[HSE06] LiPbBr3 [Pnma]: calculated energy gap = 3.97 eV
[LDA (VWN)] TaHfN2 [P-6m2, No. 187]: density of states N(E) averaged over approximately EF ± 0.2 eV = 0.320 states/eV per atom, mean Fermi velocity ⟨vF⟩ = 4.984 10⁵ m/s